Simulation summary

HfCuAu2 (space group Pmmn) by r2SCAN => color coordinate L* 77, color coordinate a* 1, CIELAB b* 6, C* 6
V4Cr (space group R-3m) by r2SCAN => color coordinate L* 79, color coordinate a* -1, CIELAB b* 0.00, C* 1
Ac2BiHO (space group I-4m2) by r2SCAN => color coordinate L* 69, color coordinate a* -4, CIELAB b* 2, C* 5
SrPt2In5 (space group Immm) by r2SCAN => color coordinate L* 84, color coordinate a* 1, CIELAB b* 4, C* 4
CaAu6In (space group Amm2) by r2SCAN => color coordinate L* 90, color coordinate a* -2, CIELAB b* 13, C* 13
Ba6Au2Zn (space group Fmmm) by r²SCAN+rVV10 => color coordinate L* 76, color coordinate a* 0.00, CIELAB b* 10, C* 10
Y3Au3Zn8 (space group C2/m) by r2SCAN => color coordinate L* 81, color coordinate a* 3, CIELAB b* 4, C* 5
Au2Zn3Al (space group Cmcm) by r2SCAN => color coordinate L* 78, color coordinate a* 0.00, CIELAB b* -3, C* 3
Ba4IrAuBr2 (space group P2/m) by r²SCAN+rVV10 => color coordinate L* 55, color coordinate a* 5, CIELAB b* -6, C* 8
Sc6As2Se3S (space group C2/m) by r2SCAN => color coordinate L* 54, color coordinate a* 0.00, CIELAB b* -7, C* 7
Ba5AuBi2O (space group P4/mmm) by r²SCAN+rVV10 => color coordinate L* 63, color coordinate a* -1, CIELAB b* 1, C* 2
Sc3NiAg (space group Fmmm) by r2SCAN => color coordinate L* 73, color coordinate a* 7, CIELAB b* 2, C* 7
Ni6ZnGa5 (space group Cmmm) by r2SCAN => color coordinate L* 70, color coordinate a* 2, CIELAB b* -1, C* 2
ScCrNi4 (space group F-43m) by r2SCAN => color coordinate L* 82, color coordinate a* -2, CIELAB b* 7, C* 7
ScNiGa (space group C2/m) by r2SCAN => color coordinate L* 78, color coordinate a* 0.00, CIELAB b* 4, C* 4
Ti4Ni2P3 (space group Amm2) by r2SCAN => color coordinate L* 76, color coordinate a* 0.00, CIELAB b* 2, C* 2